Calculated properties

BaCuSF (barium copper sulfide fluoride) in P4/nmm, #129 was studied in LDA, where its cell volume V equals 141.7 Å³, its number of atoms in the cell equals 8 and its volume per atom equals 17.72 Å³.
CdSnAsP in I212121, #24 was studied in r2SCAN, where its cell volume equals 429.8 Å³, its number of formula units Z equals 4 and its volume per atom equals 26.86 Å³.
Within BLYP, bcc elemental iron in Im-3m, #229 is found to have a volume of the unit cell of 24.04 Å³ and a number of atoms in the cell of 2.
Within r2SCAN+rVV10, KSnAs in P63mc, #186 is found to have a cell volume of 186.0 Å³, a number of atoms in the cell of 6 and a volume per atom of 31.00 Å³.
Within MACE-MPA-0 (machine-learned potential), La2MnAlO6 in R-3, #148 is found to have a conventional cell volume (hexagonal axes) of 357.5 Å³ and a number of atoms in the cell of 30.
CrB-type YGe in Cmcm was studied in r2SCAN, where its cell volume V equals 181.8 Å³ and its number of atoms in the cell equals 8.
RuCu2AlSi in I4mm was studied in r2SCAN, where its cell volume (Z = 2) equals 122.9 Å³.
Co9H in C2/m, #12 was studied in r2SCAN, where its volume of the conventional unit cell equals 196.0 Å³ and its number of atoms in the cell equals 20.
Within MACE-MPA-0 (machine-learned potential), Ga3B2P3Sb2 in R3m, #160 is found to have a cell volume V (hexagonal axes) of 591.8 Å³ and a number of formula units Z of 3.
Within PBE, CsAgCu2Se2 in C2/m, #12 is found to have a cell volume of 391.6 Å³ and a number of atoms in the cell of 12.
Ba2AuAl2 in R-3m, #166 was studied in HSE12, where its unit cell volume (hexagonal axes) equals 534.2 Å³ and its number of formula units Z equals 3.
NbCu2 in Fd-3m, #227 was studied in r2SCAN (remark: doubtful), where its unit cell volume (Z = 8) equals 325.7 Å³ and its volume per atom equals 13.57 Å³.
Within PET-OMAD-S (machine-learned potential), Ga4PAs2Sb in Cm, #8 is found to have a conventional cell volume of 372.8 Å³ and a number of formula units Z of 2.
Within r2SCAN+D3(BJ)-ATM, CAsO3 in R-3m, #166 is found to have a cell volume (hexagonal axes, 30 atoms) of 340.4 Å³ and a volume per atom of 11.35 Å³.
Within rVV10, Pb2Sn2Se3Te3 in Cm, #8 is found to have a volume of the unit cell of 629.0 Å³ and a number of atoms in the cell of 20.
Within r2SCAN+rVV10, NiSnSb2S6 in P21/c, #14 is found to have a unit cell volume (40 atoms) of 838.0 Å³ and a volume per atom of 20.95 Å³.
Within r2SCAN+U, Cu2F3 in Imm2, #44 is found to have a unit cell volume (Z = 2) of 122.5 Å³.
Within PBEsol, β-LiSn is found to have a volume of the conventional unit cell of 492.7 Å³ and a number of formula units Z of 12.
RuCo2NiSi8 in R3m, #160 was studied in r2SCAN, where its unit-cell volume (hexagonal axes) equals 473.7 Å³ and its number of atoms in the cell equals 36.
La3Ir2 in P-3m1, #164 was studied in r2SCAN, where its cell volume V (5 atoms) equals 139.1 Å³.
Within AM05, ZrRuAl in Cmcm is found to have a volume of the unit cell of 201.5 Å³ and a number of atoms in the cell of 12.
Within r2SCAN, Cu2Mg11S12 in R-3m, #166 is found to have a cell volume (hexagonal axes) of 1289 Å³, a number of formula units Z of 3 and a volume per atom of 17.19 Å³.
Within WC, cubic ZrO2 in Fm-3m is found to have a unit-cell volume (12 atoms) of 129.2 Å³.
Within LAK, CuPt-ordered GaP0.5As0.5 is found to have a cell volume V (hexagonal axes) of 269.3 Å³ and a number of atoms in the cell of 12.
Within r2SCAN, Na2NpSnS4 in P2/m, #10 is found to have a unit-cell volume of 189.4 Å³ and a number of atoms in the cell of 8.
Within r2SCAN+rVV10, Rb2Tl3InCr6O24 in C2/m, #12 is found to have a cell volume V (Z = 2) of 1161 Å³.
Within r2SCAN+D3(BJ), TiNbCAs in P4/mmm is found to have a unit cell volume of 56.14 Å³ and a number of atoms in the cell of 4.
Within SevenNet-l3i5 (machine-learned potential), Zr3Cu3PdSi2 in P-62m is found to have a cell volume of 143.9 Å³ and a number of formula units Z of 1.
GeH2Br2 (dibromogermane) in C2/c, #15 was studied in r2SCAN+D3(BJ)-ATM, where its conventional cell volume (Z = 8) equals 907.1 Å³ and its volume per atom equals 22.68 Å³.
Ca3Mg7Al2 in R-3m, #166 was studied in r2SCAN, where its cell volume V (hexagonal axes, 36 atoms) equals 929.2 Å³.
Within HISS, BeZnGe2As4 in I-4, #82 is found to have a unit-cell volume of 333.6 Å³, a number of formula units Z of 2 and a volume per atom of 20.85 Å³.
HgAl2S4 in I-4 was studied in PET-OMAD-S (machine-learned potential), where its volume of the unit cell (Z = 2) equals 309.4 Å³ and its volume per atom equals 22.10 Å³.